Task: estimate the r2SCAN result for BaSrMg$_2$Ta$_2$N$_6$ (space group Pmmn, no. 59).
Answer: unit cell volume (24 atoms) 347.3 Å³

Task: estimate the r2SCAN result for Ca16PtSi7O32 (space group Cm).
Answer: unit-cell volume 1555 Å³ and number of formula units Z 2

Task: estimate the r2SCAN result for cubic InN.
Answer: volume of the unit cell (Z = 4) 125.3 Å³

Task: estimate the r2SCAN result for Ni2TmP2 (space group I4/mmm, no. 139).
Answer: cell volume V (Z = 2) 135.5 Å³ and volume per atom 13.55 Å³

Task: estimate the r2SCAN result for PbRuO3 (space group P63mc).
Answer: volume of the unit cell 149.8 Å³ and number of formula units Z 2

Q: What does r2SCAN give for Ti2W5 (space group Fmmm)?
A: The conventional cell volume (28 atoms) is 448.5 Å³.

Task: estimate the B3LYP+SOC result for Rb$_2$CdF$_2$I$_2$ (space group I4/mmm, no. 139) (remark: doubtful: it relaxed to a cell whose proportions differ from the given one's by over 8%).
Answer: unit-cell volume 494.7 Å³ and number of atoms in the cell 14

Task: estimate the r²SCAN+rVV10 result for the strontium yttrium selenide SrY$_4$Se$_5$ (space group R$\bar{3}$m, no. 166).
Answer: volume of the unit cell (hexagonal axes) 741.9 Å³, number of formula units Z 3 and volume per atom 24.73 Å³